Calculated properties

## Rh₂InLi₃O₆ (C2/m, monoclinic)
r²SCAN results
electron effective mass: 1.60 m₀

## BaGeB₂O₆ (R-3, rhombohedral), 600 K
r²SCAN results
lattice thermal conductivity: 3.2 W/(m·K)
κ_lat without phonon-isotope scattering: 3.3 W/(m·K)
lattice thermal conductivity of a polycrystal with 100 nm grains: 2.6 W/(m·K)
phonon thermal diffusivity Dph: 1.1 mm²/s
ρc_v: 2.98 MJ/(m³ K)
anharmonic phonon linewidth as a percentage of phonon frequency (weighted by heat capacity): 3.4